Simulation summary

Within HSE06+BSE, tetragonal AgBGeO4 (space group I-4, no. 82) is found to have an E_b^exc of the direct-exciton ground state of 0.773 eV and a real part of the complex refractive index at 589 nm with excitonic effects of 1.828.

Within HSE06+BSE, C7H7ClO4 (space group P-1) is found to have an E_b^exc of the direct-exciton ground state of 1.534 eV and a lowest bright exciton energy of 2.392 eV.

BeCN2 (space group I-42d) was studied in HSE06+BSE, where its E_b^exc of the direct-exciton ground state equals 1.047 eV, its lowest bright exciton energy equals 5.017 eV and its real part of the complex refractive index at 589 nm with excitonic effects equals 1.981.

monoclinic Mg4O3F2 (space group C2/m, no. 12) was studied in HSE06+BSE, where its E_b^exc of the direct-exciton ground state equals 0.780 eV, its lowest bright exciton energy equals 5.544 eV and its real part of the complex refractive index at 589 nm with excitonic effects equals 1.675.

Within HSE06+BSE, monoclinic KCdFBr2 (space group P21/m, no. 11) is found to have an E_b^exc of the direct-exciton ground state of 0.882 eV and a real part of the complex refractive index at 589 nm with excitonic effects of 1.891.

trigonal BeS (space group P-3m1, no. 164) (same cell size and shape as BeSe) was studied in HSE06+BSE, where its E_b^exc of the direct-exciton ground state equals 0.887 eV, its lowest bright exciton energy equals 4.958 eV and its real part of the complex refractive index at 589 nm with excitonic effects equals 2.207.

Within HSE06+BSE, cubic MgSiF6 (space group Fm-3m, no. 225) is found to have an E_b^exc of the direct-exciton ground state of 2.184 eV and a real part of the complex refractive index at 589 nm with excitonic effects of 1.392.

Within HSE06+BSE, orthorhombic GaNbO4 (space group Cmcm, no. 63) (same cell size and shape as LuNbO4) is found to have an E_b^exc of the direct-exciton ground state of 0.736 eV and a real part of the complex refractive index at 589 nm with excitonic effects of 2.063.

Within G0W0+BSE, tetragonal CI4 (space group I-42m, no. 121) is found to have an E_b^exc of the direct-exciton ground state of 0.798 eV, a R(589 nm) of 12.01 % and a refractive index at 589 nm of 2.061.

monoclinic CaH4O2Br2 (space group C2/m, no. 12) was studied in HSE06+BSE, where its E_b^exc of the direct-exciton ground state equals 1.083 eV, its lowest bright exciton energy equals 5.212 eV, its lowest photon energy hν with α ≥ 10 μm⁻¹ equals 5.061 eV, its R(589 nm) equals 7.505 % and its refractive index at 589 nm equals 1.755.

Sr2K2AsPO8 (space group Amm2) was studied in HSE06+BSE, where its E_b^exc of the direct-exciton ground state equals 1.474 eV and its real part of the complex refractive index at 589 nm with excitonic effects equals 1.711.

Within HSE06+BSE, TlCdInCl6 (space group P312) is found to have an E_b^exc of the direct-exciton ground state of 1.042 eV, a lowest bright exciton energy of 3.507 eV and a real part of the complex refractive index at 589 nm with excitonic effects of 2.001.

tetragonal SiGeS4 (space group I-4, no. 82) was studied in HSE06+BSE, where its E_b^exc of the direct-exciton ground state equals 0.550 eV, its lowest bright exciton energy equals 3.338 eV and its real part of the complex refractive index at 589 nm with excitonic effects equals 2.495.

Within G0W0+BSE, Cs3AlF6 (space group I4/mmm) is found to have an E_b^exc of the direct-exciton ground state of 1.160 eV and a real part of the complex refractive index at 589 nm with excitonic effects of 1.476.

Within HSE06+BSE, monoclinic Be2Br3I (space group Cm, no. 8) (same cell size and shape as Be2Cl3I) is found to have an E_b^exc of the direct-exciton ground state of 1.053 eV, a lowest bright exciton energy of 5.322 eV and a real part of the complex refractive index at 589 nm with excitonic effects of 2.000.

Within HSE06+BSE, orthorhombic PbTe2(001) surface (space group Pnnm, no. 58) (4.7 Å thick layer) is found to have an E_b^exc of the direct-exciton ground state of 0.557 eV and a lowest bright exciton energy of 1.058 eV.